Calculated properties

## hexagonal Y₂TlCsS₄ (P6̄m2)
HSE results
calculated band gap: 2.62 eV

## trigonal PoBiBr (P3m1)
optB88-vdW results
calculated band gap: 0.68 eV

## (H3O)Cr(H5O2)F5·2H2O (Pc)
HSE results
calculated band gap: 5.50 eV

## cubic OsMoTa₂ (Fm3̄m), +4.5% biaxial strain in the (111) plane
GGA-PBEsol results
calculated band gap: 0.00 eV

## cubic GaB₃N₄ (P4̄3m)
HSE results
calculated band gap: 5.01 eV

## rhombohedral Bi₂BaO₄ (R3̄m)
r2SCAN+rVV10 results
calculated band gap: 2.53 eV

## K2TlTaSe4 (I-42m), -3.6% biaxial strain in the (001) plane
HSE results
calculated band gap: 2.82 eV

## monoclinic V₂InAlO₈ (C2/m)
HSE results
calculated band gap: 4.68 eV

## AgVO2(SeO3) (Pbcm)
HSE results
calculated band gap: 1.82 eV

## rhombohedral ScGeSe₃ (R3̄)
rVV10 results
calculated band gap: 0.95 eV

## ordered Hf₀.₅Zr₀.₅O₂ (Cmmm), +1.5% biaxial strain in the (100) plane
r²SCAN results
calculated band gap: 4.09 eV

## monoclinic TaSn₂Pb₄AsO₁₃ (Pc)
HSE results
calculated band gap: 2.40 eV

## orthorhombic Cu₃Mo (Pmm2)
HISS results
calculated band gap: 0.00 eV

## monoclinic V₅CuO₁₂ (C2)
r2SCAN+U results
calculated band gap: 0.21 eV

## Cu2AsO4 (P-1)
HSE results
calculated band gap: 1.28 eV

## rhombohedral Cd₃Mg₂S₃Te₂ (R3m)
WC results
calculated band gap: 0.23 eV

## rhombohedral PuScO₄ (R3̄m)
HSE results
calculated band gap: 2.60 eV

## triclinic C₁₆H₁₇ClO₄ (P1̄)
HSE results
calculated band gap: 4.50 eV

## hexagonal CrHf₂N (P6₃/mmc)
HSE results
remark: not the ground state
calculated band gap: 0.00 eV

## monoclinic C₇H₅ClO₂ (P2₁)
HSE06+D3 results
calculated band gap: 3.21 eV

## orthorhombic GaMnCa₂O₅ (Ima2)
HSE results
calculated band gap: 0.30 eV

## AcPuPO2 (Cmcm)
HSE results
calculated band gap: 0.85 eV

## orthorhombic ordered Ca₃Sb₀.₅As₁.₅ (Cmc2₁)
HSE results
calculated band gap: 1.30 eV

## AgCdHgBSe4 (I-4), +3% uniaxial strain along [100]
GW (G0W0@r2SCAN) results
calculated band gap: 0.67 eV

## triclinic Ir₃ZnSr₄O₁₂ (P1̄)
HSE results
calculated band gap: 0.54 eV

## trigonal In₃ScNa₂Te₆ (P3̄m1)
r2SCAN+rVV10 results
calculated band gap: 0.00 eV

## monoclinic CaPb₂B₂Se₆ (C2/m)
DFT-LDA results
calculated band gap: 0.60 eV

## tetragonal RhNbTa₂ (P4₂/mmc)
r²SCAN results
calculated band gap: 0.00 eV

## cubic MnZnCs₂Cl₆ (Fm3̄m)
HSE results
calculated band gap: 3.41 eV

## SrHfPt (P4/nmm)
r²SCAN results
calculated band gap: 0.00 eV

## LiNb2O5 (Cmcm)
r2SCANh results
calculated band gap: 0.66 eV

## monoclinic C₁₀H₁₂BrNO₃ (P2₁)
HSE results
calculated band gap: 4.39 eV